Computed values

Crystal, Space group, Method, "Electrons per atom (filled shells, I 5p)", "Band centre from the valence band top (filled shells, I 5p) [eV]", "Electrons per atom (filled shells, Br 4p)", "Band centre from the valence band top (filled shells, Br 4p) [eV]", "Electrons per atom (filled shells, Cl 3p)", "Band centre from the valence band top (filled shells, Cl 3p) [eV]"
IBr3Cl2, C2/c, r2SCAN+rVV10, 4.5, -2.66, 5.0, -2.06, 5.2, -2.09